When orthorhombic Ti2TaMo3 (space group Cmmm, no. 65) is calculated with r2SCAN meta-GGA, the interband ε2 (0.5 eV) is 84, the interband ε2 (0.75 eV) is 33, the interband ε2 (1 eV) is 23, the interband ε2 (1.25 eV) is 26, the interband ε2 (1.5 eV) is 14 and the interband ε2 (2 eV) is 15.
When tetragonal tungsten digermanide (WGe2) (space group I4/mmm, no. 139) ((001) plane strained biaxially by -2%) is calculated with HSE06 hybrid DFT, the lowest optical phonon at the zone centre (negative if imaginary) is 186.5 cm⁻¹.
We ran r²SCAN with spin–orbit coupling on electrons in Ca2ZrSnO6 (space group R3) and found that its Seebeck coefficient at 300 K (doping 1e+18 per cm³) is -556 μV/K, its Seebeck coefficient at 300 K (doping 1e+19 per cm³) is -359 μV/K, its Seebeck coefficient at 300 K (doping 1e+20 per cm³) is -174 μV/K and its Seebeck coefficient at 300 K (doping 1e+21 per cm³) is -55 μV/K.
When the (10-10) surface of BaNbVO6 (space group P3) (ending in half a plane of BaO2 over Nb, from the bulk band edges) is calculated with HSE06 hybrid DFT, the surface ionization energy is 7.46 eV.